Computed values

crystal; symmetry; method; result
Na2Cu3Ge4O12; P-1; HSE06; largest absolute integrated magnetization in any Cu atomic sphere 0.76 Bohr magnetons
KFeTi2O6; C2/c; HSE06; "largest absolute integrated magnetization in any Fe atomic sphere 3.81 Bohr magnetons; largest absolute integrated magnetization in any O atomic sphere 0.13 Bohr magnetons"
Ca3LuTi4O12; Pm; HSE06; largest absolute integrated magnetization in any Ti atomic sphere 0.19 Bohr magnetons
FeGaTeO6; P-31c; HSE06; largest absolute integrated magnetization in any Fe atomic sphere 4.14 Bohr magnetons
KMgTiBr6; Cc; HSE06; largest absolute integrated magnetization in any Ti atomic sphere 0.87 Bohr magnetons
SrLaCuO4; I4mm; HSE06; "largest absolute integrated magnetization in any Cu atomic sphere 0.98 Bohr magnetons; largest absolute integrated magnetization in any O atomic sphere 0.17 Bohr magnetons"
Fe2TiCl8; C2/m; HSE06; largest absolute integrated magnetization in any Fe atomic sphere 3.45 Bohr magnetons
Rb3Mn2Br5Cl2; I4/mmm; HSE06; largest absolute integrated magnetization in any Mn atomic sphere 4.42 Bohr magnetons
K3Ca(AsO4)2; C2/m; HSE06; largest absolute integrated magnetization in any O atomic sphere 0.41 Bohr magnetons
CaYMo2O8; I-4; HSE06; largest absolute integrated magnetization in any Mo atomic sphere 0.45 Bohr magnetons
Eu2Co(SO4)2(TeO3)2; P-1; HSE06; "largest absolute integrated magnetization in any Eu atomic sphere 5.92 Bohr magnetons; largest absolute integrated magnetization in any Co atomic sphere 2.59 Bohr magnetons"
Ca2ScMoO6; C2/m; HSE06; largest absolute integrated magnetization in any Mo atomic sphere 0.50 Bohr magnetons
CeTiV2O6; P1; HSE06; "largest absolute integrated magnetization in any V atomic sphere 2.11 Bohr magnetons; largest absolute integrated magnetization in any Ce atomic sphere 0.94 Bohr magnetons"
CaNiCrO(PO4)2; Pnma; HSE06; "largest absolute integrated magnetization in any Ni atomic sphere 1.74 Bohr magnetons; largest absolute integrated magnetization in any Cr atomic sphere 1.66 Bohr magnetons; largest absolute integrated magnetization in any O atomic sphere 0.24 Bohr magnetons"
CePdAsO; P4/nmm; HSE06; largest absolute integrated magnetization in any Ce atomic sphere 0.91 Bohr magnetons
purpurite (manganese(III) phosphate); -; HSE06; largest absolute integrated magnetization in any Mn atomic sphere 3.29 Bohr magnetons